Compound	Space group	Functional	Result
AuYS₂	C2/c	HSE06 hybrid DFT	calculated band gap 2.3 eV
Rh₂SrAs₂	P4/nmm	r2SCAN meta-GGA	intraband plasma frequency 4.08 eV; Fermi velocity vF (rms) 4.85 ×10⁵ m/s; product of electrical resistivity ρ and carrier mean free path λ 15.2 ×10⁻¹⁶ Ω m²; ωp,min 2.50 eV; maximum plasma frequency 4.68 eV; ρ0λ along the best axis 11.4 ×10⁻¹⁶ Ω m²
La2Pt3In4	Pnma	r2SCAN meta-GGA	ΔEf -1.0 eV atom⁻¹
Cu₃NiY₂Ge₄	P-4m2	r2SCAN meta-GGA	first-neighbor distance r(Cu–Ge) 2.36 Å; first-neighbor distance r(Ni–Ge) 2.40 Å; first-neighbor distance r(Y–Ge) 3.11 Å